Computed values

Crystal  Space group  Method  Remark  Result
Y$_2$ThNi$_2$  Pnnm, orthorhombic  r2SCAN  -  density 7.51 g/cm³; energy above competing phases 14 meV/atom; cohesive energy 5.01 eV/atom; states at Fermi level 0.88 per eV per atom
CH2ClF  P21  rev-vdW-DF2  -  density 1.70 g/cm³; energy above competing phases 226 meV/atom
Tl$_2$NpBr$_6$  P-31m, trigonal  r²SCAN+rVV10  -  density 5.37 g/cm³
In–Ge–Sn–Zn–O glass (17.4 at.% In, 8.3 at.% Ge, 7.2 at.% Sn, 4.9 at.% Zn and 62.1 at.% O)  -  r²SCAN+rVV10  a learned potential made the glass  density 6.268 g/cm³; Young's modulus 105 GPa; mean coordination of the cations 5.38; mean bond length 2.060 Å; formation energy -1.76 eV/atom